First-principles data

- SnFe₂SrBa₂O₉ (space group P3̄m1, No. 164): rMS-RPBEl (remark: doubtful: it includes the strain energy of another functional's geometry) energy of mixing from Sr3Fe2SnO9 and Ba3Fe2SnO9 in the P-3m1 structure 0.664 meV/atom